Calculations on HfO<sub>2</sub>(110) [Pca2<sub>1</sub>]/cubic Dy<sub>2</sub>O<sub>3</sub>(110) with r2SCAN+rVV10 with HSE06 band edges (remark: 4f levels left out) yield a band offset VBM(HfO<sub>2</sub>) − VBM(Dy<sub>2</sub>O<sub>3</sub>) of 0.0125 eV and a band offset CBM(HfO<sub>2</sub>) − CBM(Dy<sub>2</sub>O<sub>3</sub>) of 0.561 eV.
Calculations on Pt<sub>5</sub>CrNb (I4/mmm) with DFT (r2SCAN) yield a mean atomic volume of 15 Å^3/atom.
With r2SCAN+rVV10 shifted to the HSE06 gap, we obtain for PuAgH<sub>2</sub>Cl<sub>8</sub> (P-1) a calculated absorption onset relative to the band gap of 0.07 eV, an energy at which direct absorption first reaches 10 per micrometre of 1.56 eV and an ideal solar cell efficiency for a 0.5 μm thick absorber with direct absorption only of 30.4 %.
With r2SCAN + SOC, we obtain for Au<sub>2</sub>AsP<sub>2</sub> (C2/m) (remark: The undoped crystal's own electrons and holes change the coefficient by 10 μV/K or more up to 10²⁰ per cm³ at 300 K, up to 10²⁰ at 600 K and up to 10²⁰ at 900 K, and the second set's often at heavier doping and lower temperature too. Those values, of which some even have their sign reversed, hang on the overlap, and on giving electrons and holes the same relaxation time. r2SCAN can close a real gap. HSE06 gives these bands no gap) an electrical conductivity per relaxation time σ/τ of the undoped material in its most conductive direction at 300 K of 22 ×10¹⁸ per Ω m s, an electrical conductivity per relaxation time σ/τ of the undoped material in its most conductive direction at 600 K of 26 ×10¹⁸ per Ω m s, an electrical conductivity per relaxation time σ/τ of the undoped material in its most conductive direction at 900 K of 33 ×10¹⁸ per Ω m s, an undoped electrical conductivity normalised by relaxation time τ (second principal axis, 300 K) of 5.0 ×10¹⁸ per Ω m s, an undoped electrical conductivity normalised by relaxation time τ (second principal axis, 600 K) of 6.3 ×10¹⁸ per Ω m s and an undoped electrical conductivity normalised by relaxation time τ (second principal axis, 900 K) of 8.8 ×10¹⁸ per Ω m s.
Calculations on FrHS<sub>2</sub>O<sub>6</sub>F<sub>2</sub> (C2/c) with r2SCAN shifted to the HSE06 gap yield an energy at which direct absorption first reaches 1 per micrometre of 8.72 eV, a calculated absorption onset relative to the band gap of 1.15 eV, an energy at which direct absorption first reaches 10 per micrometre of 9.79 eV, an optical absorption coefficient for vertical transitions at a wavelength of 589 nm of 0.00 per μm and an ideal solar cell efficiency for a 0.5 μm thick absorber with direct absorption only of 0.0 %.
With r2SCAN+U, we obtain for AgCuAlF6 (C2/c) a mean Bader effective charge Q<sub>B</sub> of Ag of 0.85 e, a mean Bader effective charge Q<sub>B</sub> of Cu of 1.45 e, a mean Bader effective charge Q<sub>B</sub> of Al of 2.63 e and a mean Bader effective charge Q<sub>B</sub> of F of -0.82 e.
With r2SCAN+rVV10, we obtain for Bi<sub>8</sub>Pt<sub>5</sub>I<sub>3</sub> (C2/m) a minimum Pt–Bi interatomic distance of 2.77 Å, a closest Pt–Pt contact distance of 2.77 Å and a minimum Bi–I interatomic distance of 3.47 Å.
With M08-HX, we obtain for Rb3K3Hg3Te2Se (Imm2) (at 1 GPa) a calculated E<sub>g</sub>^dir of 4.466 eV.